* orthorhombic cesium lead trichloride (Pnma): an optimally tuned hybrid with spin-orbit coupling theoretical energy gap 3.1 eV
* RbKO (R-3m): vdW-DF3-opt2 theoretical smallest valence-to-conduction band separation at the same k-point 1.11 eV